Simulation summary

Formula & Space group & Functional & Result \\
\hline
Mn$_{3}$V$_{2}$Zr & P4/mmm, no. 123 & r²SCAN & states at the Fermi level per eV per atom of its element (Zr 4d) 0.83; states at the Fermi level per eV per atom of its element (V 3d) 0.42; states at the Fermi level per eV per atom of its element (Mn 3d) 0.32 \\
Sc7Au2Te2 & Imm2 & r²SCAN & states at the Fermi level per eV per atom of its element (Sc 3d) 1.04; states at the Fermi level per eV per atom of its element (Au 5d) 0.079; states at the Fermi level per eV per atom of its element (Te 5s) 0.009; states at the Fermi level per eV per atom of its element (Te 5p) 0.033 \\
AuRh$_{2}$Sn$_{2}$ & P4/mbm, no. 127 & r²SCAN & states at the Fermi level per eV per atom of its element (Rh 4d) 0.75; states at the Fermi level per eV per atom of its element (Au 5d) 0.077; states at the Fermi level per eV per atom of its element (Sn 5s) 0.039; states at the Fermi level per eV per atom of its element (Sn 5p) 0.26 \\
Al$_{4}$Rh$_{5}$Ta & P4/mmm, no. 123 & r²SCAN & states at the Fermi level per eV per atom of its element (Ta 5d) 0.80; states at the Fermi level per eV per atom of its element (Rh 4d) 0.25; states at the Fermi level per eV per atom of its element (Al 3p) 0.084 \\
Sc3CoSb2 & Pnma & r²SCAN & states at the Fermi level per eV per atom of its element (Sc 3d) 0.57; states at the Fermi level per eV per atom of its element (Co 3d) 0.46; states at the Fermi level per eV per atom of its element (Sb 5s) 0.006; states at the Fermi level per eV per atom of its element (Sb 5p) 0.090 \\
AgZn$_{2}$ & Fd-3m, no. 227 & r²SCAN & states at the Fermi level per eV per atom of its element (Ag 4d) 0.030; states at the Fermi level per eV per atom of its element (Zn 3d) 0.004 \\
Mn2Ga & I4/mmm & r²SCAN & states at the Fermi level per eV per atom of its element (Mn 3d) 0.96; states at the Fermi level per eV per atom of its element (Ga 4s) 0.036; states at the Fermi level per eV per atom of its element (Ga 4p) 0.25 \\
LaMg2In2 & P4/nmm & r²SCAN & states at the Fermi level per eV per atom of its element (La 5d) 0.66; states at the Fermi level per eV per atom of its element (La 4f) 0.083; states at the Fermi level per eV per atom of its element (In 5s) 0.028; states at the Fermi level per eV per atom of its element (In 5p) 0.43 \\
Ca$_{2}$MnPd$_{3}$Sb$_{4}$ & P-4m2, no. 115 & r²SCAN & states at the Fermi level per eV per atom of its element (Ca 3d) 0.17; states at the Fermi level per eV per atom of its element (Mn 3d) 0.39; states at the Fermi level per eV per atom of its element (Pd 4d) 0.30; states at the Fermi level per eV per atom of its element (Sb 5s) 0.047; states at the Fermi level per eV per atom of its element (Sb 5p) 0.41 \\
LaY6Al2 & C2/m & r²SCAN & states at the Fermi level per eV per atom of its element (La 5d) 0.64; states at the Fermi level per eV per atom of its element (La 4f) 0.054; states at the Fermi level per eV per atom of its element (Y 4d) 0.48; states at the Fermi level per eV per atom of its element (Al 3p) 0.28 \\
BMg$_{2}$PPd$_{6}$ & P-1, no. 2 & r²SCAN & states at the Fermi level per eV per atom of its element (Pd 4d) 0.23; states at the Fermi level per eV per atom of its element (B 2p) 0.36; states at the Fermi level per eV per atom of its element (P 3p) 0.62 \\
Ti5In4 & I4/mmm & r²SCAN & states at the Fermi level per eV per atom of its element (Ti 3d) 0.79; states at the Fermi level per eV per atom of its element (In 5s) 0.019; states at the Fermi level per eV per atom of its element (In 5p) 0.16 \\